Within HSE06, MgAg₂TeSe₄ (Imma, #74) is found to have a density of states within about 0.4 eV of the Fermi energy of 0.142 states/eV per atom.

Within TM, Ru₃Pt₄NiAl₄ (Cm, #8) is found to have a density of states within about 0.4 eV of the Fermi energy of 0.748 states/eV per atom.

Within r2SCAN+rVV10, HfCoPt₂ (P4/mmm, #123) is found to have a density of states within about 0.4 eV of the Fermi energy of 0.379 states/eV per atom, a spin polarisation of the electronic states near the Fermi level of -55.94 % and a highest spin moment of any atom of 1.311 μB.

A neutral tin-on-zirconium antisite (SnZr) (6-fold site) in Zr₁₀NiSnSb₄ (C2, #5) (simulation box of 32 atoms) was studied in r2SCAN+rVV10, where its density of states within about 0.4 eV of the Fermi energy equals 0.769 states/eV per atom.

Within WC, zinc incorporated on the beryllium sublattice (ZnBe) (11-fold site) in Be₄B (P4/nmm, #129) (12.5% Zn-doped) is found to have a density of states within about 0.4 eV of the Fermi energy of 0.104 states/eV per atom.

LaNiNb2O7I (P4/mmm) was studied in AM05, where its density of states within about 0.4 eV of the Fermi energy equals 0.140 states/eV per atom.

Within GFN1-xTB (tight binding), lacunar spinel Nb₄GaS₈ (at 2 GPa) is found to have a density of states within about 0.4 eV of the Fermi energy of 0.856 states/eV per atom.

Within optB88-vdW, a neutral copper-on-aluminum antisite (CuAl) in Zr₃PdCu₂Al₃ (P31m, #157) (simulation box of 27 atoms) is found to have a density of states within about 0.4 eV of the Fermi energy of 0.688 states/eV per atom.

A neutral niobium vacancy (VNb) in ordered Ta₀.₆Nb₀.₄N (P6̄m2, #187) (simulation box of 40 atoms) was studied in HSE06, where its density of states within about 0.4 eV of the Fermi energy equals 0.132 states/eV per atom.

Hf₃Pd₄Si₄ (Immm, #71) (at the lattice parameters of Hf₃Ni₄Si₄) was studied in vdW-DF2, where its density of states within about 0.4 eV of the Fermi energy equals 0.311 states/eV per atom.

LaY2ScIn4 (R-3m) was studied in OFR2, where its density of states within about 0.4 eV of the Fermi energy equals 0.706 states/eV per atom.

Within rVV10, ordered TaSnS₃.₅Se₀.₅ (P3m1, #156) (at 2 GPa) is found to have a density of states within about 0.4 eV of the Fermi energy of 0.335 states/eV per atom.

Potassium incorporated on the strontium sublattice (KSr) (site 2 of 2) in Sr₃ScTa₂O₉ (P3̄m1, #164) (1/6 substitution) was studied in HSE12s, where its density of states within about 0.4 eV of the Fermi energy equals 0.141 states/eV per atom.

A neutral Fe vacancy in FeCoNi2 (P-3m1) (36-atom cell) was studied in GGA-PBEsol, where its density of states within about 0.4 eV of the Fermi energy equals 1.112 states/eV per atom, its spin polarisation of the electronic states near the Fermi level equals -54.91 %, its total spin moment per cell equals 47.14 μB and its highest spin moment of any atom equals 2.564 μB.

Within GGA-PBEsol, gold incorporated on the platinum sublattice (AuPt) in FePtPdCu (I4̄m2, #119) (1/8 substitution) is found to have a density of states within about 0.4 eV of the Fermi energy of 0.583 states/eV per atom, a spin polarisation of the electronic states near the Fermi level of -47.44 %, a total spin moment per cell of 30.3 μB and a highest spin moment of any atom of 3.179 μB.

Within HSE06, vanadium incorporated on the titanium sublattice (site 1 of 3) in Ti₅Mo₂C₇ (R3̄m, #166) (20% V-doped) is found to have a density of states within about 0.4 eV of the Fermi energy of 0.207 states/eV per atom.

Within BEEF-vdW, La₂PdPtSi₂ (Pc, #7) is found to have a density of states within about 0.4 eV of the Fermi energy of 0.660 states/eV per atom.

Hf3TaS2Te5Se (Pm) was studied in mBEEF, where its density of states within about 0.4 eV of the Fermi energy equals 0.373 states/eV per atom.

Within N12, Nb₂V₄N₃ (C2, #5) is found to have a density of states within about 0.4 eV of the Fermi energy of 0.621 states/eV per atom and an excess enthalpy over a mechanical mixture of P3̄1m Nb₂N and P3̄1m V₂N of 56.61 meV per atom.

Within r²SCAN, a neutral indium-on-gold antisite (InAu) (4-fold site) in Ca₂Au₃InAl₄ (P4̄m2, #115) (simulation box of 30 atoms) is found to have a density of states within about 0.4 eV of the Fermi energy of 0.381 states/eV per atom.

Within GGA-PBEsol, hafnium incorporated on the tantalum sublattice (HfTa) (next to 5 Ru and 3 Ta) in Ta₂Ru (P3̄m1, #164) (1/24 substitution) is found to have a density of states within about 0.4 eV of the Fermi energy of 0.502 states/eV per atom.

NiPt2Au9 (C2/m) was studied in LDA, where its density of states within about 0.4 eV of the Fermi energy equals 0.528 states/eV per atom.

La2Lu3ZrGa4 (C222) was studied in LDA, where its density of states within about 0.4 eV of the Fermi energy equals 0.959 states/eV per atom.

MoRuIrO6 (P-3m1) (P-3m1 order with 33% unlike pairs) was studied in LDA (remark: not the ground state), where its density of states within about 0.4 eV of the Fermi energy equals 0.412 states/eV per atom, its spin polarisation of the electronic states near the Fermi level equals -19.41 % and its highest spin moment of any atom equals 1.444 μB.

MnCo₂Sn (Fm3̄m, #225) was studied in SOGGA, where its density of states within about 0.4 eV of the Fermi energy equals 0.437 states/eV per atom, its spin polarisation of the electronic states near the Fermi level equals 48.99 % and its highest spin moment of any atom equals 3.120 μB. As measured, MnCo2Sn (Fm-3m) has an ordered moment of 4 μB (L2_1, for Mn).

A neutral hafnium vacancy (VHf) (site 6 of 6) in Hf₆Ta₂C₅N₃ (Pm, #6) (simulation box of 32 atoms) was studied in GGA-PBEsol, where its density of states within about 0.4 eV of the Fermi energy equals 0.250 states/eV per atom.

Zr₂TiCo₃Cu₆ (Fmmm, #69) was studied in r2SCAN+rVV10, where its density of states within about 0.4 eV of the Fermi energy equals 0.375 states/eV per atom.

Sc₃SnC (Pm3̄m, #221) was studied in WC, where its density of states within about 0.4 eV of the Fermi energy equals 0.474 states/eV per atom.

Within GGA-PBEsol, copper incorporated on the silver sublattice (CuAg) in Ag₄Zn (C2/m, #12) (1/24 substitution) is found to have a density of states within about 0.4 eV of the Fermi energy of 0.273 states/eV per atom.

Ge₈SiC₇ (P3m1, #156) (at 2 GPa) was studied in rev-vdW-DF2, where its density of states within about 0.4 eV of the Fermi energy equals 0.247 states/eV per atom.

LaSi₅ (Immm, #71) was studied in vdW-DF-cx, where its density of states within about 0.4 eV of the Fermi energy equals 0.454 states/eV per atom.

Within r²SCAN, molybdenum incorporated on the vanadium sublattice (Mo_V) in VPd₃ (Pm3̄m, #221) (1/8 substitution) is found to have a density of states within about 0.4 eV of the Fermi energy of 0.806 states/eV per atom, a spin polarisation of the electronic states near the Fermi level of 56.45 %, a total spin moment per cell of 11.65 μB and a highest spin moment of any atom of 1.880 μB.